First-principles data

| Compound | Symmetry | System | Theory | Remark | Result |
|---|---|---|---|---|---|
| W$_3$Se$_4$ | P6$_3$/m | - | GFN1-xTB (tight binding) | doubtful: it relaxed to a cell whose proportions differ from the given one's by over 8% | frequency of the lowest Γ-point optical mode (negative values denote imaginary frequencies) 50.58 cm⁻¹ |
| Ta$_3$W | Pm$\bar{3}$n | - | r2SCAN meta-GGA | - | number of electrons in occupied 5d states per Ta atom 4.0; occupied Ta 5d band centre relative to E$_F$ -1.98 eV; number of electrons in occupied 5d states per W atom 5.0; occupied W 5d band centre relative to E$_F$ -1.93 eV |
| orthorhombic BaSi$_2$ | Pnma | - | r²SCAN shifted to the HSE06 gap | - | real part of the refractive index for E ∥ a at 589 nm 3.75; refractive index for 589 nm light polarised parallel to the b-axis 4.50; refractive index at 589 nm for light polarized along c 4.36 |
| BaSiP$_2$ | C2/c | - | r²SCAN+rVV10 | - | average self-force constant of Ba 62 N/m; average self-force constant of Si 228 N/m; average self-force constant of P 156 N/m |
| SiAsTe$_3$ | R$\bar{3}$ | - | r²SCAN+rVV10 | - | percentage change in lattice constant a for a volume change of 1% 0.14; linear strain along c (%) per 1% increase in volume 0.72 |
| YZrIr4 | F-43m | - | r2SCAN meta-GGA | - | principal component of the electric field gradient at the yttrium site 0.00 ×10²¹ V/m²; principal component of the electric field gradient at the zirconium site 0.00 ×10²¹ V/m² |
| Ta$_2$AlC(0001)/TiC(100) interface | - | - | r²SCAN+rVV10 | - | interfacial work of separation 4.46 J m-2; shortest interatomic distance across the interface 2.21 Å; contact potential difference 0.539 eV |
| SrAu2F8 | I-4 | - | r2SCAN meta-GGA | - | m$_h$ (∥ ab) 28 m_0; effective hole mass along the crystallographic c axis 33 m_0 |
| Ce$_7$BBr$_{12}$ | R$\bar{3}$ | - | r²SCAN+U | - | number of electrons in occupied 4p states per Br atom 5.3; bromine 4p band centre (filled states only, valence band top at zero) -4.94 eV |
| Y$_8$PtIn$_2$ | C2/m | - | r2SCAN meta-GGA | - | heat of formation -0.5 eV per atom |
| ThMo6S8 | R-3 | neutral S vacancy, S-rich | r²SCAN+rVV10 | - | formation energy E$_f$ 3.7 eV |
| Sr3CoON2 | P4/mmm | - | r2SCAN meta-GGA | - | average volume per atom 18 A^3/atom |